When LaCoIn2Bi (P4/mmm) is calculated with vdW-DF, the volume of the unit cell is 140.7 Å³ and the number of formula units Z is 1. We ran DFT (PBEsol) on Cu8SiGe (P4/m) and found that its unit cell volume is 117.4 Å³ and its number of formula units Z is 1. We ran PET-OMat-S (machine-learned potential) on AgInSn (Cm) and found that its conventional cell volume (Z = 6) is 460.1 Å³. When perovskite sodium nickel fluoride is calculated with r2SCAN+U, the volume of the conventional unit cell (Z = 4) is 225.8 Å³. We ran r2SCAN+rVV10 on V6PtGa (Pm-3) and found that its conventional cell volume (Z = 1) is 108.2 Å³ and its volume per atom is 13.53 Å³. We ran r2SCAN+U on Ra3Ta2VO9 (P-3m1) and found that its volume of the conventional unit cell is 214.5 Å³, its number of atoms in the cell is 15 and its volume per atom is 14.30 Å³. We ran GFN1-xTB (tight binding) on hcp palladium (P6_3/mmc) and found that its volume of the unit cell is 31.73 Å³ and its number of atoms in the cell is 2. When bismuth (Bi) (Pnma) is calculated with DFT (PBEsol), the volume of the unit cell (4 atoms) is 132.7 Å³ and the volume per atom is 33.18 Å³. When Hf2RuNiSi2 (R-3m) is calculated with PET-OMat-S (machine-learned potential), the conventional cell volume (hexagonal axes, Z = 3) is 313.5 Å³. When β-B2O3 (Cmc21) is calculated with DFT (PBE), the unit-cell volume (20 atoms) is 153.4 Å³ and the volume per atom is 7.670 Å³. When AgBi2O2(PO4) (Pna21) is calculated with r2SCAN+rVV10, the cell volume V (40 atoms) is 572.4 Å³. We ran r2SCAN meta-GGA on Sc6Co2Bi (Immm) and found that its unit-cell volume is 745.6 Å³, its number of formula units Z is 4 and its volume per atom is 20.71 Å³. When CoSiSe (P2_1/c) is calculated with r2SCAN+rVV10, the volume of the conventional unit cell (12 atoms) is 175.9 Å³. When Ti2Be2Ge (Cmmm) is calculated with r2SCAN meta-GGA, the cell volume V (Z = 2) is 127.0 Å³ and the volume per atom is 12.70 Å³. We ran PBE+D3(BJ) on MgZnO2 (Pm) and found that its cell volume V (16 atoms) is 191.8 Å³. When sodium tantalate (NaTaO3) (R3c) is calculated with r2SCAN meta-GGA, the cell volume V (hexagonal axes) is 355.0 Å³ and the number of atoms in the cell is 30.